First-principles data

Ga3PtCa2 (No. 194); r²SCAN; unscreened Drude plasma energy: 3.60 eV; minimum principal-axis bare plasma energy ħω_p,min: 2.99 eV; lowest plasmon energy: 13.76 eV; −ε_1/ε_2 at 633 nm: 0.13; percentage of solar radiation absorbed by an opaque slab: 43 %; fraction of daylight transmitted by a 10-nm-thick film: 23 %
Mg2Pt6B (P4/mmm); r²SCAN; unscreened Drude plasma energy: 3.72 eV; minimum principal-axis bare plasma energy ħω_p,min: 3.49 eV; −ε_1/ε_2 at 633 nm: 0.44; percentage of solar radiation absorbed by an opaque slab: 36 %; fraction of daylight transmitted by a 10-nm-thick film: 16 %; mean imaginary part of the interband dielectric function from 800 to 2500 nm: 34
TlAg3MnSe4 (P-43m); r2SCAN+rVV10; unscreened Drude plasma energy: 1.94 eV; lowest plasmon energy: 12.68 eV; percentage of solar radiation absorbed by an opaque slab: 74 %; fraction of daylight transmitted by a 10-nm-thick film: 76 %; mean imaginary part of the interband dielectric function from 800 to 2500 nm: 5.8
Ni2InGa (P4/mmm); r²SCAN; unscreened Drude plasma energy: 6.62 eV; minimum principal-axis bare plasma energy ħω_p,min: 6.00 eV; lowest plasmon energy: 13.32 eV; percentage of solar radiation absorbed by an opaque slab: 42 %; fraction of daylight transmitted by a 10-nm-thick film: 31 %; energy width ΔE of the hyperbolic window: 0.00 eV
MoRh2Ir (Ama2); r²SCAN; unscreened Drude plasma energy: 4.82 eV; minimum principal-axis bare plasma energy ħω_p,min: 4.43 eV; lowest plasmon energy: 10.23 eV; percentage of solar radiation absorbed by an opaque slab: 33 %; fraction of daylight transmitted by a 10-nm-thick film: 7 %; energy width ΔE of the hyperbolic window: 0.00 eV
Rh4Cu3LaO12 (No. 204); r2SCAN+U; unscreened Drude plasma energy: 1.56 eV; lowest plasmon energy: 23.50 eV; percentage of solar radiation absorbed by an opaque slab: 68 %; fraction of daylight transmitted by a 10-nm-thick film: 37 %; mean imaginary part of the interband dielectric function from 800 to 2500 nm: 5.8
InNbTi2 (No. 123); r²SCAN; unscreened Drude plasma energy: 3.89 eV; minimum principal-axis bare plasma energy ħω_p,min: 2.97 eV; lowest plasmon energy: 17.11 eV; percentage of solar radiation absorbed by an opaque slab: 44 %; fraction of daylight transmitted by a 10-nm-thick film: 20 %; energy width ΔE of the hyperbolic window: 0.00 eV
CaNiGe2 (Immm); r²SCAN; unscreened Drude plasma energy: 3.47 eV; minimum principal-axis bare plasma energy ħω_p,min: 2.18 eV; lowest plasmon energy: 15.61 eV; −ε_1/ε_2 at 633 nm: 0.12; percentage of solar radiation absorbed by an opaque slab: 44 %; fraction of daylight transmitted by a 10-nm-thick film: 33 %
Ni4Ca2SbAs3 (No. 115); r²SCAN; unscreened Drude plasma energy: 3.88 eV; minimum principal-axis bare plasma energy ħω_p,min: 3.31 eV; lowest plasmon energy: 15.74 eV; −ε_1/ε_2 at 633 nm: 0.40; percentage of solar radiation absorbed by an opaque slab: 43 %; fraction of daylight transmitted by a 10-nm-thick film: 48 %
Zr2GaSb3 (P-4m2); r²SCAN; unscreened Drude plasma energy: 3.89 eV; minimum principal-axis bare plasma energy ħω_p,min: 1.74 eV; lowest plasmon energy: 16.81 eV; percentage of solar radiation absorbed by an opaque slab: 50 %; fraction of daylight transmitted by a 10-nm-thick film: 25 %; energy width ΔE of the hyperbolic window: 0.00 eV
Zn2RhY2 (No. 15); r²SCAN; unscreened Drude plasma energy: 2.91 eV; minimum principal-axis bare plasma energy ħω_p,min: 2.23 eV; lowest plasmon energy: 12.67 eV; −ε_1/ε_2 at 633 nm: 0.22; percentage of solar radiation absorbed by an opaque slab: 40 %; fraction of daylight transmitted by a 10-nm-thick film: 29 %
Mg5Au6Ge (Cmmm); r²SCAN; unscreened Drude plasma energy: 6.18 eV; minimum principal-axis bare plasma energy ħω_p,min: 5.80 eV; lowest plasmon energy: 13.86 eV; −ε_1/ε_2 at 633 nm: 1.2; percentage of solar radiation absorbed by an opaque slab: 19 %; fraction of daylight transmitted by a 10-nm-thick film: 19 %